We ran PET-OMat-S (machine-learned potential) on Sr2La2CoW2O12 in R-3m and found that its volume of the conventional unit cell (hexagonal axes) is 752.9 Å³ and its number of atoms in the cell is 57.
When auricupride (AuCu3) is calculated with PBEsol, the volume of the conventional unit cell is 51.28 Å³ and the number of formula units Z is 1.